Computed values

r²SCAN run on tetragonal TlPd5P (space group P4/mmm, tetragonal), (110) surface, slab: large finished: energy of sulfur adsorption with the regularized-restored SCAN (r²SCAN) functional = -1.876 eV